Simulation summary

Calculations on Mg₃NbN₃F in Pmmm with r2SCAN meta-GGA yield a smallest eigenvalue of the plasma frequency tensor of 0.35 eV, an Ep,mid/Ep,max of the three principal plasma energies of 0.37, a solar-weighted absorptance of a planar surface of 63 %, a visible light transmittance of a film 10 nm thick of 93 %, a localised surface plasmon Q factor (−ε1/ε2) for 633 nm light of 0.00 and a reflectance R at λ = 633 nm of 8 %.
With vdW-DF2, we obtain for Hf₃Co₂Ga₄ in P6̄ an electronic DOS in a window of about ±0.4 eV centered on the Fermi energy of 0.515 states/eV per atom.
Calculations on EuCrF₅ in P2₁/c with r2SCAN+U yield a Eu 5d orbital occupancy per atom of 0.7, a Eu 5d-band center vs. EF (occupied states) of -7.06 eV, a Eu 4f orbital occupancy per atom of 6.6, a Eu 4f-band center vs. EF (occupied states) of -0.46 eV, a Cr 3d orbital occupancy per atom of 4.0 and a Cr 3d-band center vs. EF (occupied states) of -4.18 eV.
With r2SCAN+rVV10, we obtain for amorphous Ta73Y27 oxide (remark: a learned potential made the glass) a density ρ of 7.192 g cm⁻³, a tensile modulus of 92.937 GPa, an average cation coordination number of 6.016, a mean nearest-neighbour bond distance of 2.078 angstrom and a ΔE_form of -3.250 eV/atom.
Calculations on a (101̄1)-oriented CaZn₂As₂ surface in P3̄m1 with r2SCAN+rVV10 (remark: about 0.6 eV more on a face of like energy) yield an E_vac − E_CBM (semilocal DFT) of 3.13 eV and a surface ionization potential (semilocal DFT) of 3.98 eV.
With r2SCAN+rVV10 shifted to the HSE06 gap, we obtain for PtO2 in R-3m a direct absorption onset at α = 1 μm⁻¹ of 3.65 eV, a computed excess of the optical onset over the energy gap of 0.60 eV, a direct absorption onset at α = 10 μm⁻¹ of 3.82 eV, an α_dir(589 nm) of 0.00 per μm and a theoretical maximum power conversion efficiency of a 0.5 μm thick solar cell from direct absorption of 0.6 %.
Calculations on FrLaZnSe₃ in Cmcm with r2SCAN+rVV10 yield a formation energy from the elements of -1.66 eV/atom.
With r2SCAN with HSE06 band edges, we obtain for a Li-on-Ta antisite defect in Li₄TaNb₃O₁₂ in R3 (at the chemical potential limit most favorable to the defect) an E_form at the VBM (q = -4) of 13.20 eV.
Calculations on Cu2Cr3HfSe8 in R-3m with r2SCAN meta-GGA yield an rms vibrational amplitude of selenium in the c direction at 298 K of 0.089 angstrom and a root-mean-square displacement of selenium perpendicular to the c axis at 298 K of 0.088 angstrom.
With r2SCAN+U, we obtain for Yb₂Cu(SO₄)₂(TeO₃)₂ in P1̄ an O 2p orbital occupancy per atom of 4.9 and a band center ε_2p − E_VBM of occupied O states of -2.83 eV.
Calculations on K₃Hf₂ZrTe₆ in Cm with r2SCAN meta-GGA yield a density ρ of 5.874 g cm⁻³, a mean nearest-neighbour distance of 3.054 angstrom, a lattice parameter a of 7.179 angstrom, a unit cell dimension b of 12.43 angstrom, a lattice parameter c of 8.764 angstrom and a ∠(a, c) of the conventional cell of 105.8 deg.
Calculations on La₆SeBr₈ in R3̄ with r2SCAN+rVV10 yield a real relative permittivity (n² − k²) at 633 nm of 1.3 and an imaginary part of the dielectric constant at a wavelength of 633 nm of 11.